DFT results

1. Sr-Ca compound Sr2Ca (I4/mmm): r²SCAN magnetic moment per atom 0.18 Bohr magnetons per atom
2. lanthanum copper nickel oxide (La4CuNiO8) (C2/m): r2SCAN+U magnetic moment per atom 0.00 Bohr magnetons per atom
3. MgZrFe4 (F-43m): r²SCAN magnetic moment per atom 1.33 Bohr magnetons per atom
4. Co-Ni-Al compound Co2Ni3Al3 (Amm2), at 10 GPa: GGA-PBEsol magnetic moment per atom 0.12 Bohr magnetons per atom
5. calcium gallium arsenide (Ca5Ga2As) (I4/mcm): r²SCAN magnetic moment per atom 0.10 Bohr magnetons per atom
6. titanium gold chloride (TiAuCl6) (P-1), fixed ZrAuCl6 cell: LDA magnetic moment per atom 0.00 Bohr magnetons per atom
7. YAg3F7 (Cm): r²SCAN magnetic moment per atom 0.09 Bohr magnetons per atom
8. GdCuO3 (R-3c): WC magnetic moment per atom 1.40 Bohr magnetons per atom
9. sodium europium fluoride (Na3EuF6) (R-3): r²SCAN magnetic moment per atom 0.60 Bohr magnetons per atom
10. Sc-Rh-Sn compound ScRh36Sn23 (R3): r²SCAN magnetic moment per atom 0.00 Bohr magnetons per atom
11. GdGa18B5N24 (P1): r²SCAN (remark: the magnetic order is undecided) magnetic moment per atom 0.15 Bohr magnetons per atom
12. tin tungsten sulfide (Sn11WS24) (R-3): HSE06+D3 magnetic moment per atom 0.00 Bohr magnetons per atom
13. iron aluminum silicide (Fe6AlSi) (P-6m2): WC magnetic moment per atom 1.53 Bohr magnetons per atom; vs lab value: Fe3Al0.5Si0.5 (alloy, Fm-3m): saturation moment per atom 1.18 μB (spontaneous magnetisation at 300 K, vibrating sample magnetometer)
14. yttrium manganese silicide (YMn6Si6) (P6/mmm): r²SCAN magnetic moment per atom 0.00 Bohr magnetons per atom
15. zirconium niobium nitride (Zr2NbN3) (R3m): r²SCAN magnetic moment per atom 0.00 Bohr magnetons per atom
16. GdRhGa (P-62m), on the lattice of LaRhGa: GGA-PBEsol magnetic moment per atom 2.38 Bohr magnetons per atom
17. Mn5O24P6V (P1): r2SCAN+U magnetic moment per atom 0.06 Bohr magnetons per atom
18. aluminum titanium oxide (Al2Ti3O5) (P2_1/m): r2SCAN+U magnetic moment per atom 0.00 Bohr magnetons per atom
19. Ca-Mn-Al-In compound CaMnAlIn2 (P4/mmm), fixed BaMnAlIn2 cell: PBEsol+SOC (remark: doubtful: the run may have ended in a false, metastable or unconverged electronic or spin state) magnetic moment per atom 0.21 Bohr magnetons per atom
20. CsF6HIr (P1): r²SCAN magnetic moment per atom 0.11 Bohr magnetons per atom
21. nickel tungsten fluoride (NiWF6) (R-3): PBEsol+SOC magnetic moment per atom 0.02 Bohr magnetons per atom
22. NbMn6RuAs2 (P4mm): r²SCAN (remark: the magnetic order is undecided) magnetic moment per atom 0.06 Bohr magnetons per atom
23. Li-Ag compound LiAg7 (P4/mmm): r²SCAN magnetic moment per atom 0.00 Bohr magnetons per atom
24. Ta6C3N (R3): r²SCAN magnetic moment per atom 0.00 Bohr magnetons per atom
25. Y-Ti-Co-Ir compound YTi2CoIr (I4mm): r²SCAN magnetic moment per atom 0.00 Bohr magnetons per atom
26. CGe2V2Y2 (I4/mmm): r²SCAN magnetic moment per atom 0.00 Bohr magnetons per atom
27. KHoTe2 (R-3m): r2SCAN+rVV10 (remark: 4f moments left out) magnetic moment per atom 0.00 Bohr magnetons per atom
28. nickel tin oxide (Ni2SnO5) (Cc): r2SCAN+U+rVV10 magnetic moment per atom 0.00 Bohr magnetons per atom
29. vanadium manganese bromide (V2MnBr6) (C2/m), two-dimensional crystal, 2-layer slab: optB86b-vdW (remark: not the ground state) magnetic moment per atom 1.22 Bohr magnetons per atom
30. Sc-Mg-In compound Sc3MgIn4 (I4/mmm): r²SCAN (remark: the magnetic order is undecided) magnetic moment per atom 0.12 Bohr magnetons per atom
31. TiMn2 (P63/mmc): r²SCAN magnetic moment per atom 0.00 Bohr magnetons per atom
32. scandium manganese ruthenium silicide (ScMnRuSi2) (I-4m2), (100) face, 7.7-Å-thick slab: r²SCAN magnetic moment per atom 0.59 Bohr magnetons per atom